According to DFT (PBEsol), the (11-20) surface of GaVC2 [P63mc] (5.0 Å film) has a mean nearest-neighbor separation of 1.883 Å, a separation of the film's two opposite outermost atomic planes of 3.464 Å and a minimum interatomic distance of 1.807 Å. According to DFT (PBEsol), beta-AlLi [No. 227] (+2% strain along the [110] axis, no transverse cell relaxation) has a mean nearest-neighbor separation of 2.735 Å, a minimum distance from Al to its nearest neighbors of 2.738 Å and a distance from Al to its farthest first-shell neighbor of 2.772 Å. According to rev-vdW-DF2, a two-dimensional structure of GeBi2Te4 [No. 160] (1L nanosheet) has a mean nearest-neighbor separation of 3.029 Å, a thickness t measured between outermost atomic centres of 11.33 Å and a lattice parameter a of 4.306 Å. At the DFT (PBEsol) level, rock-salt SrS [Fm-3m] (+1.5% shear strain between [001] and [110]) shows a mean nearest-neighbor separation of 2.984 Å, a minimum distance from Sr to its nearest neighbors of 2.984 Å and a distance from Sr to its farthest first-shell neighbor of 2.984 Å.